When LaNi3Ag2 (Cmmm) (on the lattice of LaNi3Cu2) is calculated with SG4, the DOS within ~0.2 eV of EF is 0.546 states/eV per atom.